At the r2SCAN level, YAu2Sn2 (P21/m) shows an energy above hull of 113 meV/atom, a cohesive energy of 4.01 eV/atom, a states at Fermi level of 0.28 per eV per atom, an unenhanced Sommerfeld coefficient of 3.35 mJ/(mol K²), a density of 9.86 g/cm³ and a formation energy with spin-orbit coupling of -0.527 eV/atom.
At the r2SCAN level, Rh$_{3}$MnTi$_{2}$ (No. 123) shows an energy above hull of 14 meV/atom, a cohesive energy of 5.58 eV/atom, a states at Fermi level of 0.65 per eV per atom, an unenhanced Sommerfeld coefficient of 9.12 mJ/(mol K²) and a density of 8.72 g/cm³.